La5RuS4 in I4/m, no. 87 / r2SCAN / total magnetic moment per formula unit 0.00 μB
vacancy-ordered double perovskite Cs2PtBr6 in Fm-3m / rev-vdW-DF2 / total magnetic moment per formula unit 0.00 μB
L10 NiFe in P4/mmm, no. 123 / HSE06 (remark: doubtful: it relaxed to a cell whose proportions differ from the given one's by over 8%) / total magnetic moment per formula unit 4.12 μB
WCo3 in P-6m2, no. 187 / HSE06 (remark: doubtful: it relaxed to a cell whose proportions differ from the given one's by over 8%; other calculations of this phase find no net moment) / total magnetic moment per formula unit 5.98 μB
Sr2SnSiO6 in Fm-3m, no. 225 / HSE06 / total magnetic moment per formula unit 0.00 μB
FrFeF4 in P4/mmm, no. 123 / r²SCAN+U / total magnetic moment per formula unit 0.00 μB
LaWN3 (lanthanum tungsten nitride) in R3m, no. 160 / r2SCAN / total magnetic moment per formula unit 0.00 μB
UO2Cl2 (uranyl dichloride) in Imma, no. 74 / r²SCAN+U / total magnetic moment per formula unit 0.00 μB